Simulation summary

Within DFT (r2SCAN), YCo4B in P6/mmm, hexagonal (remark: the magnetic order is undecided) is found to have a net moment per formula unit of 4.79 μB. delafossite CuGaO2 in R-3m, rhombohedral was studied in HSE06+D3, where its net moment per formula unit equals 0.00 μB.